In₄AlBi₄Sb in P1 / DFT (LDA) (remark: doubtful: it includes the strain energy of another functional's geometry) / energy of mixing from In4AlSb5 and In4AlBi5 in the I-4 structure 1.350 meV/atom